DFT results

1. MnNiAl2 [P4/mmm]: r²SCAN bulk modulus 112 GPa
2. Ag-Zn-Al compound Ag4Zn15Al [P4/mmm]: r²SCAN plasma frequency 7.89 eV, rms Fermi velocity 10.9 ×10⁵ m/s, resistivity times mean free path 9.57 ×10⁻¹⁶ Ω m², lowest plasma frequency 6.91 eV, highest plasma frequency 8.34 eV, resistivity times mean free path along best axis 8.61 ×10⁻¹⁶ Ω m²
3. NaAg7Cd4Ge4S16 [P1]: r²SCAN density 4.54 g/cm³, energy above competing phases 8 meV/atom, cohesive energy 3.26 eV/atom
4. polar orthorhombic hafnium oxide, Al_i diffusion, triply positive: r²SCAN (remark: 1 of the search's elastic bands or relaxations gave no result, which could hide a lower path) migration barrier (along [0 0 1]) 2.13 eV, upper bound on the migration barrier (within the (0 1 0) plane) 2.86 eV, upper bound on the migration barrier (in all three dimensions) 3.81 eV
5. Ca3BN3 [P4/mmm]: HSE06 computed band gap 1.35 eV
6. chromium rhodium silicide Cr3Rh4Si [I4/mmm]: r²SCAN states at the Fermi level per eV per atom of its element (Cr 3d) 0.86, states at the Fermi level per eV per atom of its element (Rh 4d) 0.53, states at the Fermi level per eV per atom of its element (Si 3p) 0.19
7. zirconium silver silicide ZrAgSi [P-6m2]: r²SCAN field gradient Vzz (Si) 3.33 ×10²¹ V/m², field gradient's asymmetry (Si) 0.00
8. Te2Se [P63mc], +3% axial strain along [0001] at fixed cross-section: r2SCAN+rVV10 energy relative to the unstrained cell 2.248 meV/atom, uniaxial stress, positive in tension 0.769 GPa
9. rubidium scandium indium iodide RbScIn2I6 [R3]: PET-MAD-S 1.6 (machine-learned potential) bulk modulus 10 GPa
10. ordered ZnTe0.75Se0.25 [P-43m]: r²SCAN Frohlich binding (hole) 15 meV, Frohlich binding (electron) 7 meV
11. La-Co-Zn compound LaCo3Zn2 [P6/mmm]: r²SCAN states at the Fermi level per eV per atom of its element (La 5d) 0.53, states at the Fermi level per eV per atom of its element (La 4f) 0.079, states at the Fermi level per eV per atom of its element (Co 3d) 0.36, states at the Fermi level per eV per atom of its element (Zn 3d) 0.008
12. zinc iron oxide ZnFeO3 [P-1]: r2SCAN+U magnetic moment 0.00 μB per atom
13. AgVTeO6 [P-31c]: r²SCAN mean Bader basin volume (Ag) 17.7 Å³, mean Bader basin volume (V) 6.3 Å³, mean Bader basin volume (Te) 8.8 Å³, mean Bader basin volume (O) 13.4 Å³
14. La-Rh-Ir compound La4Rh2Ir [Fdd2]: r²SCAN nearest neighbours (La–Rh) 2.84 Å, nearest neighbours (La–Ir) 2.87 Å
15. ordered Hf2.5Zr0.5O [C2]: optB88-vdW density of states within about 0.2 eV of the Fermi level 0.343 states/eV per atom
16. ZnNi3(P2O7)2 [P21/c]: r2SCAN+U electrons per atom (filled shells, Zn 3d) 10, band centre from the valence band top (filled shells, Zn 3d) -4.77 eV, electrons per atom (filled shells, Ni 3d) 8.2, band centre from the valence band top (filled shells, Ni 3d) -2.33 eV, electrons per atom (filled shells, P 3p) 1.1, band centre from the valence band top (filled shells, P 3p) -5.66 eV
17. Sc-Co-Sn compound Sc2Co2Sn [Immm]: r²SCAN computed band gap 0.00 eV
18. AgHF2 [P63/mmc]: HSE06 bulk modulus 38 GPa
19. MnFe4B2P [I4/mcm]: r²SCAN plasma frequency 3.56 eV, rms Fermi velocity 2.84 ×10⁵ m/s, resistivity times mean free path 12.5 ×10⁻¹⁶ Ω m², lowest plasma frequency 3.37 eV, highest plasma frequency 3.65 eV, resistivity times mean free path along best axis 12.2 ×10⁻¹⁶ Ω m²
20. TbMn4Al8 [I4/mmm]: r²SCAN (remark: 4f moments left out) magnetic moment 0.00 μB per atom
21. Sr3MnSn2O9 [P-3m1]: r2SCAN+U Curie Weiss temperature -24 K
22. Fd-3m MgAl2O4(110) on P31c Ge3N4(10-10): r2SCAN+rVV10 work of separation 2.01 J/m², shortest distance across 1.74 Å, interface dipole -0.464 eV
23. yttrium rhodium germanide YRh4Ge6 [I-42m]: r²SCAN field gradient Vzz (Y) 11.1 ×10²¹ V/m², field gradient's asymmetry (Y) 0.00, field gradient Vzz (Rh) -4.27 ×10²¹ V/m², field gradient's asymmetry (Rh) 0.44
24. rhombohedral dysprosium oxyfluoride: r²SCAN electron Frohlich coupling 4.56, electron polaron binding 300 meV, hole Frohlich coupling 6.63, mean longitudinal polar phonon 62 meV